First-principles data

Q: What does r²SCAN give for CCuFKO3 in No. 26?
A: The electron mass (along a) is 2.6 m_e, the electron mass (along b) is 13 m_e and the electron mass (along c) is 25 m_e.

Q: What does r²SCAN give for Li8PoSb2 in No. 71?
A: The electron mass (along a) is 0.29 m_e, the electron mass (along c) is 0.37 m_e and the electron mass (along b) is 0.65 m_e.

Q: What does r2SCAN+rVV10 give for F7PPb in No. 2?
A: The electron mass (at 15° from b) is 0.70 m_e, the electron mass (at 4° from a) is 2.0 m_e and the electron mass (at 15° from the normal to the ab plane) is 2.7 m_e.

Q: What does r2SCAN+rVV10 give for CsK2MoS4 in Fmm2?
A: The electron mass (along b) is 2.5 m_e, the electron mass (along a) is 2.6 m_e and the electron mass (along c) is 3.6 m_e.

Task: estimate the r2SCAN+U+rVV10 result for CdCl5FeTl in No. 15.
Answer: electron mass (normal to the ab plane) 23 m_e and electron mass (along a) 48 m_e

Task: estimate the r2SCAN+rVV10 result for As2Cl3PSr6 in No. 12.
Answer: electron mass (at 7° from the normal to the ab plane) 0.45 m_e, electron mass (at 7° from a) 0.46 m_e and electron mass (along b) 0.47 m_e

Task: estimate the r2SCAN+rVV10 result for CdCeFrTe3 in No. 63.
Answer: electron mass (along a) 11 m_e and electron mass (along c) 19 m_e

Task: estimate the r2SCAN+rVV10 result for Np2PuRb3Te6 in No. 162.
Answer: electron mass (in the ab plane) 36 m_e and electron mass (along c) 42 m_e

Task: estimate the r²SCAN result for RaBe2As2 in I4/mmm.
Answer: electron mass (in the ab plane) 0.36 m_e and electron mass (along c) 2.1 m_e

Q: What does r2SCAN+rVV10 give for C19H11Cl2MnN3 in No. 2?
A: The electron mass (at 2° from [101]) is 1.1 m_e, the electron mass (at 18° from [1−1−1]) is 15 m_e and the electron mass (at 6° from [110]) is 25 m_e.

Q: What does r2SCAN+rVV10 give for Bi2CaMg2 in No. 164?
A: The electron mass (in the ab plane) is 0.23 m_e and the electron mass (along c) is 1.3 m_e.

Task: estimate the r2SCAN+rVV10 result for C16H8O10Sc2 in No. 98.
Answer: electron mass (in the ab plane) 2.8 m_e and electron mass (along c) 1.4 m_e

Q: What does r2SCAN+rVV10 give for Ce3PaS8Tl3 in No. 166?
A: The electron mass (in the ab plane) is 9.0 m_e and the electron mass (along c) is 36 m_e.

Task: estimate the r2SCAN+U result for Gd2MnO7Sb in No. 74.
Answer: electron mass (along a) 1.0 m_e, electron mass (along c) 1.0 m_e and electron mass (along b) 1.3 m_e

Task: estimate the r2SCAN+U+rVV10 result for FeO6Si2 in No. 15.
Answer: electron mass (along a) 25 m_e and electron mass (along b) 26 m_e

Task: estimate the r²SCAN result for Cs3EuF7 in No. 8.
Answer: electron mass (at 11° from [101]) 22 m_e and electron mass (along b) 28 m_e